Computed values

BMn<sub>3</sub>Rh (P4mm), no spin
functional: PBE
formation energy: 0.15 eV per atom